Calculations on K2Th5Si12 (Immm, no. 71) with DFT (PBE) yield a conventional cell volume (38 atoms) of 858.0 Å³.
Calculations on HfReB2 (Amm2, no. 38) with rev-vdW-DF2 yield a conventional cell volume of 88.86 Å³ and a number of formula units Z of 2.
Calculations on Mg3Mo2O9 (P21/m) with r2SCAN meta-GGA yield a conventional cell volume (28 atoms) of 413.6 Å³.
Calculations on ZrWS2Se2 (Pm, no. 6) with PBE+D3(BJ) yield a conventional cell volume (12 atoms) of 247.9 Å³.